Simulation summary

At the DFT (PBEsol) level, Ni3Al (Fm-3m) shows a unit cell volume (16 atoms) of 175.3 Å³ and a volume per atom of 10.96 Å³.
At the PET-MAD-S 1.6 (machine-learned potential) level, Hg3S2Se (Cc, monoclinic) shows a cell volume of 655.0 Å³ and a number of atoms in the cell of 24.
According to DFT (PBEsol), Ti3Mo2Al (P4/mmm, tetragonal) has a cell volume V (6 atoms) of 93.68 Å³.
At the PET-MAD-S 1.6+D3(BJ) (machine-learned potential) level, Sr3Al2MoO9 (P-3m1, trigonal) shows a volume of the conventional unit cell (Z = 1) of 167.8 Å³ and a volume per atom of 11.19 Å³.